Simulation summary

When IrSe₂ (space group Pnma) is calculated with rev-vdW-DF2, the cell volume (Z = 8) is 478.6 Å³.
When CsDy2Ag3Te5 (space group Cmcm) is calculated with r2SCAN+rVV10, the conventional cell volume (44 atoms) is 1354 Å³ and the volume per atom is 30.77 Å³.
When Al₂Fe₂Si₃ (space group C2/m) is calculated with DFT (r2SCAN), the unit cell volume (14 atoms) is 196.8 Å³.
We ran DFT (r2SCAN) on Co2PtAl3 (space group P4/mmm) and found that its cell volume V (6 atoms) is 73.80 Å³ and its volume per atom is 12.30 Å³.